Calculated properties

crystal, space group, functional, result
O3W, "P2_1/c, monoclinic", HSEsol, volume of the conventional unit cell (Z = 12) 659.0 Å³
GeO4Sr2, "P2_1/c, monoclinic", HSE06, volume of the conventional unit cell (Z = 4) 419.3 Å³; volume per atom 14.97 Å³
O9Sr2V3, "Cc, monoclinic", r2SCAN, volume of the conventional unit cell 740.3 Å³; number of formula units Z 4
Se2Ti, "P2_1/c, monoclinic", r2SCANh, volume of the conventional unit cell (12 atoms) 250.4 Å³; volume per atom 20.87 Å³
C3Mo2W, "P-62m, hexagonal", r2SCAN, volume of the conventional unit cell (6 atoms) 62.22 Å³
MoPt2Ta5, "P-4m2, tetragonal", PBEsol, volume of the conventional unit cell (8 atoms) 133.2 Å³
C3Hf2V, "I4/mmm, tetragonal", PET-OMAD-S (machine-learned potential), volume of the conventional unit cell 134.0 Å³; number of atoms in the cell 12; volume per atom 11.16 Å³
Cu4Fr3Rb, "Pmmm, orthorhombic", PBEsol, volume of the conventional unit cell 287.4 Å³; number of atoms in the cell 8; volume per atom 35.92 Å³
ScMn2Ge2, I4/mmm, r2SCAN, volume of the conventional unit cell 166.0 Å³; number of formula units Z 2
Zn2SSe, P-4m2, PET-MAD-S 1.6 (machine-learned potential), volume of the conventional unit cell 84.51 Å³; number of atoms in the cell 4
Br6Rb2Ta, "Fm-3m, cubic", BEEF-vdW, volume of the conventional unit cell 1303 Å³; number of formula units Z 4
GeInSe, "R-3m, rhombohedral", r2SCAN, volume of the conventional unit cell (hexagonal axes) 507.6 Å³; number of atoms in the cell 18
Cd3HgS4, Pm, PET-MAD-S 1.6+D3(BJ) (machine-learned potential), volume of the conventional unit cell (8 atoms) 201.5 Å³
brannerite-type CdO6V2, "C2/m, monoclinic", PBEsol, volume of the conventional unit cell (18 atoms) 212.2 Å³
Cu2Se3SiTeZn, "Cm, monoclinic", PET-MAD-S 1.6 (machine-learned potential), volume of the conventional unit cell (16 atoms) 358.9 Å³
Ni4Ta, "I4/m, tetragonal", EAM (force field), volume of the conventional unit cell 116.8 Å³; number of formula units Z 2; volume per atom 11.68 Å³
Hg5SSe4, I-4m2, WC, volume of the conventional unit cell (20 atoms) 580.7 Å³
Ga3Ge4InPt4, "P-43m, cubic", mBEEF, volume of the conventional unit cell (12 atoms) 212.9 Å³
CN2Ta2V, "Amm2, orthorhombic", PBE, volume of the conventional unit cell 134.3 Å³; number of formula units Z 2; volume per atom 11.19 Å³
TiV3C2N2, P-6m2, PBEsol, volume of the conventional unit cell (Z = 1) 72.93 Å³
Au3Ca8Pd2, "Cmmm, orthorhombic", r2SCAN, volume of the conventional unit cell 721.0 Å³; number of formula units Z 2
CSi11, P3m1, MACE-MPA-0 (machine-learned potential), volume of the conventional unit cell (Z = 1) 226.4 Å³; volume per atom 18.86 Å³
BiFeO3, "Pnma, orthorhombic", r2SCAN+U, volume of the conventional unit cell 269.6 Å³; number of formula units Z 4
AlGaO3, "R-3c, rhombohedral", PBE, volume of the conventional unit cell (hexagonal axes) 286.5 Å³; number of formula units Z 6